DFT results

crystal & space group & theory & result \\
\hline
Sn2Si6C7Ge & R3m & DFT-PBEsol & conventional cell volume (hexagonal axes, 48 atoms) 610.7 Å³ \\
MgAl2GeN4 & I-42m & DFT (LDA) & unit cell volume (16 atoms) 173.5 Å³ \\
monoclinic GaNaRb$_2$O$_3$ & C2/m & DFT-r2SCAN & unit-cell volume (28 atoms) 487.5 Å³ \\
rhombohedral Ba$_3$SiS$_4$O & R3m & r²SCAN+D3(BJ)-ATM & conventional cell volume (hexagonal axes) 746.7 Å³; number of formula units Z 3 \\
tetragonal TiSnPb$_2$O$_6$ & P4/mmm & DFT (LDA) & volume of the unit cell 125.0 Å³; number of atoms in the cell 10; volume per atom 12.50 Å³ \\
hexagonal InAlO$_3$ & P6$_3$/mmc & DFT-PBEsol & conventional cell volume 118.6 Å³; number of atoms in the cell 10 \\
rhombohedral Sc$_2$PO & R$\bar{3}$m & optB88-vdW & unit cell volume (hexagonal axes, Z = 3) 176.4 Å³ \\
orthorhombic Pd$_2$WV & Cmmm & rMS-RPBEl & volume of the conventional unit cell 115.8 Å³; number of atoms in the cell 8; volume per atom 14.48 Å³ \\
cubic NiPtBa$_2$O$_6$ & Fm$\bar{3}$m & DFT-r2SCAN & cell volume 521.0 Å³; number of atoms in the cell 40 \\
GeSi5 & P2/m & DFT-PBEsol & unit cell volume (Z = 2) 245.5 Å³; volume per atom 20.46 Å³ \\
hexagonal Zr$_3$C$_2$N & P6$_3$22 & PET-OMat-S (machine-learned potential) & volume of the conventional unit cell (Z = 2) 153.4 Å³ \\
rhombohedral GaInPSb & R3m & DFT-PBE & volume of the conventional unit cell (hexagonal axes) 344.1 Å³; number of formula units Z 3 \\
orthorhombic Pb$_2$Zn$_2$SSe$_2$Te & Amm2 & MACE-MPA-0 (machine-learned potential) & conventional cell volume 496.9 Å³; number of formula units Z 2; volume per atom 31.06 Å³ \\
C2Si3 & Cm & PET-OMAD-S (machine-learned potential) & unit-cell volume (20 atoms) 233.4 Å³; volume per atom 11.67 Å³ \\
tetragonal Ga$_5$Ni$_8$Fe$_2$Nb & P4/mmm & DFT-r2SCAN & unit cell volume (16 atoms) 194.1 Å³ \\
rhombohedral Pd$_5$Co & R32 & MEAM (force field) & cell volume (hexagonal axes) 251.2 Å³; number of formula units Z 3 \\
tetragonal NiPtFeMn & P4mm & MACE-MPA-0 (machine-learned potential) & volume of the unit cell 53.35 Å³; number of formula units Z 1; volume per atom 13.34 Å³ \\
tetragonal CdMgGe$_2$P$_4$ & I$\bar{4}$ & r²SCAN+rVV10 & conventional cell volume (16 atoms) 352.6 Å³ \\
trirutile ZnSb$_2$O$_6$ & - & r²SCAN+rVV10 & unit-cell volume (Z = 2) 202.1 Å³ \\
rhombohedral In$_3$Al$_4$As$_4$Bi$_3$ & R3m & DFT-PBEsol & volume of the conventional unit cell (hexagonal axes, 42 atoms) 1213 Å³ \\
orthorhombic ordered Sn$_{0.2}$Si$_{0.8}$ & Imma & GFN1-xTB (tight binding) & cell volume 476.6 Å³; number of atoms in the cell 20 \\
orthorhombic Ni$_2$PtPd & Cmmm & DFT-PBEsol & unit cell volume (8 atoms) 101.6 Å³ \\
B2 CdLa & - & vdW-DF & volume of the conventional unit cell (Z = 1) 62.76 Å³; volume per atom 31.38 Å³ \\
Os2GaAl3 & C2 & DFT-r2SCAN & volume of the conventional unit cell (12 atoms) 166.6 Å³ \\